{"formula": "CaNpP2", "sg": "R-3m", "xc": "r²SCAN", "nearest neighbours (Np–P) [Å]": 2.81, "nearest neighbours (Ca–P) [Å]": 2.97}
{"formula": "La2Ir3ZnSn4", "sg": "#115", "xc": "r²SCAN", "nearest neighbours (Ir–Sn) [Å]": 2.59, "nearest neighbours (Zn–Sn) [Å]": 2.69, "nearest neighbours (La–Sn) [Å]": 3.46}
{"formula": "K3VCl7", "sg": "#8", "xc": "r²SCAN+U+rVV10", "nearest neighbours (V–Cl) [Å]": 2.28, "nearest neighbours (K–Cl) [Å]": 3.06}
{"formula": "CsYNiCl6", "sg": "P312", "xc": "r²SCAN+U+rVV10", "nearest neighbours (Ni–Cl) [Å]": 2.43, "nearest neighbours (Y–Cl) [Å]": 2.63, "nearest neighbours (Cs–Cl) [Å]": 3.42}